Simulation summary

According to hybrid DFT (HSE06), Zn2SnTe2Se2 [P2] (at 6 GPa) has a computed min. direct gap of 0.491 eV. According to evGW0@r²SCAN, SrGe2I6 [C2/m] has a computed min. direct gap of 3.607 eV. At the PBEsol+D3(BJ) level, the (11-20) trigonal BeCdSSe surface [No. 156] (5.7 Å slab) shows a computed min. direct gap of 2.209 eV. According to vdW-DF-C09, tetragonal MgHg2ZnTe4 [No. 82] (in the unit cell of CdHg2ZnTe4) has a computed min. direct gap of 0.651 eV. At the DD-RSH-CAM level, Cd2HgTe3 [P-4m2] shows a computed min. direct gap of 0.995 eV. According to hybrid DFT (HSE06), HgBiOSe [C2] has a computed min. direct gap of 2.252 eV. At the LDA (VWN) level, Ra2LaSbO6 [R-3] (+1.5% uniaxial strain along [11-20]) shows a computed min. direct gap of 3.768 eV. According to GW (G₀W₀@r²SCAN), rhombohedral Ag7Zr6F31 [No. 148] has a computed min. direct gap of 5.861 eV. According to hybrid DFT (HSE06), monoclinic K2TeBr3Cl3 [No. 8] has a computed min. direct gap of 3.351 eV and a reciprocal of the direction-averaged inverse hole effective mass of 2.168 m₀. According to HISS, the (001) surface of tolovkite (IrSbS) [P213] (12.1 Å film) has a computed min. direct gap of 1.390 eV. According to B1WC, Mg2CdO3 [P2/m] has a computed min. direct gap of 2.994 eV and a median energy of optical excitations of 10.72 eV. At the M05 level, Hf2PtSe3STe2 [Cm] (+3% biaxial strain in the (001) plane) shows a computed min. direct gap of 1.952 eV.